[r2SCAN] tetragonal Ba-Pt-Zn-In compound BaPt2ZnIn [I-4m2]: states at the Fermi level per eV per atom of its element (Ba 5d) = 0.44, states at the Fermi level per eV per atom of its element (Pt 5d) = 0.28, states at the Fermi level per eV per atom of its element (Zn 3d) = 0.006, states at the Fermi level per eV per atom of its element (In 5s) = 0.092, states at the Fermi level per eV per atom of its element (In 5p) = 0.63
[r2SCAN] hexagonal Sc-Ag-Au compound Sc3Ag3Au2 [P-62m]: width of hyperbolic range = 0.00 eV, mean interband ε2 from 800 to 2500 nm = 43
[r2SCAN+rVV10] Li3CuCl4 [R3m], Te substituting for Cl (site 4 of 4), 1 in 16: substitution energy = 3.56 eV
[r2SCAN] rhombohedral Sr-Rh-Ir-Ga compound SrRh2IrGa4 [R-3m]: permittivity at 633 nm (ε1) = 2.4, permittivity at 633 nm (ε2) = 18
[r2SCAN] Cs2HPO4·2H2O [P21/c]: rms displacement at 298 K (Cs, a) = 0.173 Å, rms displacement at 298 K (Cs, b) = 0.148 Å, rms displacement at 298 K (Cs, c) = 0.174 Å, rms displacement at 298 K (H, a) = 0.195 Å, rms displacement at 298 K (H, b) = 0.185 Å, rms displacement at 298 K (H, c) = 0.201 Å
[PET-OMAD-S+D3(BJ) (machine-learned potential)] tetragonal LiZnAsO4 [I-4]: elastic constant C44 = 33.31 GPa, Poisson's ratio (Hill average) = 0.352, longitudinal speed of sound in a polycrystal = 4.619 km/s, transverse speed of sound in a polycrystal = 2.207 km/s, elastic Debye temperature = 317.8 K
[HSE06 with spin–orbit coupling] MoO3 [P4/nmm]: undoped Seebeck coefficient (600 K) = -515 μV/K, undoped Seebeck coefficient (900 K) = -354 μV/K
[r2SCAN] tetragonal La-Ag-Au compound La3Ag2Au [P4/mmm]: permittivity at 633 nm (ε1) = -2.4, permittivity at 633 nm (ε2) = 14
[HSE06] NaGaCl3Br [P1], on the lattice of AgGaCl3Br: calculated smallest direct gap = 5.636 eV
[rVV10] AsSeI [P-1], on the lattice of AsSI: mean electron mass = 0.30 electron masses
[rVV10] triclinic C11H20N2Te3 [P1] (remark: doubtful): hole mass (harmonic mean over directions) = 2.780 m_e
[r2SCAN with HSE06 band edges] BaSO4 [Pnma], F on O's site, site 4c at 0.19 0.25 0.55: unpaired electrons (charge +1) = 0.00, unpaired electrons (charge 0) = 1, unpaired electrons (charge -1) = 0.00
[HSE06 with spin–orbit coupling] monoclinic HfGe2F8 [C2/m], p-type carriers: highest power factor over relaxation time (300 K) = 20 ×10¹⁰ W/(m K² s), highest power factor over relaxation time (600 K) = 29 ×10¹⁰ W/(m K² s), highest power factor over relaxation time (900 K) = 29 ×10¹⁰ W/(m K² s)
[r2SCAN+U] triclinic ZnNiP2O7 [P-1]: mean Bader basin volume (Zn) = 10.1 Å³, mean Bader basin volume (Ni) = 8.9 Å³, mean Bader basin volume (P) = 2.8 Å³, mean Bader basin volume (O) = 13.2 Å³
[HSE06+D3(BJ)] MgAcSiBr [R-3m]: lowest optical phonon at the zone centre (negative if imaginary) = 39.24 cm⁻¹
[r2SCAN] rhombohedral GdGaF6 (gadolinium gallium fluoride) [R-3]: electron density of states mass = 45 m_e, effective density of conduction states at 300 K = 7.6e+21 per cm³, distance to the next conduction band of its spin = 0.06 eV, distance to the conduction bottom of the other spin = 0.78 eV, hole mass = 7.1 m_e, hole density of states mass = 12 m_e
[r2SCAN] orthorhombic CuInHfSeS2 [Cmcm]: static permittivity = 61.5
[r2SCAN] tetragonal ScHfTaO6 (scandium hafnium tantalum oxide) [P4_2nm]: powder d = 0.64 pm/V, largest d with pump and harmonic polarised alike = 0.68 pm/V, Miller ratio = 0.013 pm/V
[HSE06] C28H28Br2Cd2N4O10 [P-1], (101) surface, ending in half a plane of H over H, O, H, half a plane of H and 2 H, from the bulk band edges: surface electron affinity = 2.35 eV
[r2SCAN] tetragonal Hf-Zr-Pt-Bi compound HfZr2Pt4Bi4 [I-42m]: hole mass (harmonic mean over directions) = 0.426 m_e
[r2SCAN+U] SrCu3Rh4O12 [Im-3]: plasma frequency = 1.78 eV, rms Fermi velocity = 1.88 ×10⁵ m/s, resistivity times mean free path = 32.9 ×10⁻¹⁶ Ω m², spin polarisation of current = -99 %
[r2SCAN+U] tetragonal SrTi2Nb2O6 (strontium titanium niobium oxide) [P4/mmm]: volume = 12.2 Å³ per atom
[r2SCAN+U+rVV10] CdI2-type cobalt(II) bromide: vibrational free energy (50 K) = 23 meV/atom, vibrational free energy (100 K) = 18 meV/atom, vibrational free energy (200 K) = -6 meV/atom, vibrational free energy (298 K) = -41 meV/atom, vibrational free energy (600 K) = -194 meV/atom, vibrational free energy (1000 K) = -456 meV/atom
[r2SCAN+U+rVV10] orthorhombic chromium pentafluoride [Pbcm]: Neel temperature = 6.0 K, mean field temperature = 16 K, Curie Weiss temperature = -11 K, magnon bandwidth = 9.4 meV, fastest magnon speed = 2.5 km/s, slowest magnon speed = 1.1 km/s
[HSE06] α-AgSbS2 [C2/c], Sb 3d5/2 core level: binding energy from the valence band top = 525.81 eV
[r2SCAN] tetragonal La4Zn3Si (lanthanum zinc silicide) [P4/mmm]: elastic constant (C11) = 69.0 GPa, elastic constant (C12) = 42.7 GPa, elastic constant (C13) = 42.3 GPa, elastic constant (C33) = 59.5 GPa, elastic constant (C44) = 23.7 GPa, elastic constant (C66) = 25.7 GPa
[r2SCAN] YSc2O4 [Cmcm]: density = 4.86 g/cm³, energy above competing phases = 32 meV/atom, cohesive energy = 7.01 eV/atom, states at Fermi level = 0.14 per eV per atom
[PBEsol] orthorhombic FrNa2P (francium sodium phosphide) [Pmmn]: shear modulus (Hill average) = 8.37 GPa, Young's modulus (Hill average) = 21.46 GPa, Poisson's ratio (Hill average) = 0.281, longitudinal speed of sound in a polycrystal = 2.647 km/s, transverse speed of sound in a polycrystal = 1.460 km/s, elastic Debye temperature = 153.1 K
[r2SCAN] Zr6C2ON3 [C2/m] (remark: metallic, and in good metals electrons carry most of the heat): bulk over shear modulus = 1.52, longitudinal sound speed = 7.95 km/s, transverse sound speed = 4.71 km/s, mean sound speed = 5.21 km/s, Debye temperature = 670 K, minimum lattice thermal conductivity = 1.8 W/(m K)
[r2SCAN] monoclinic K3SnOF5 [P2_1]: bulk modulus = 38 GPa
[r2SCAN+rVV10 with HSE06 band edges] orthorhombic RuP2(010)/monoclinic HfZrO4(102) [ferroelectric hafnia (210)] heterostructure: valence offset (film less substrate) = 1.73 eV, conduction offset (film less substrate) = -2.95 eV
[r2SCAN+rVV10] cubic TbTe(100) deposited on monoclinic LiTa3O8(010): shortest distance across = 2.19 Å, interface dipole = -1.00 eV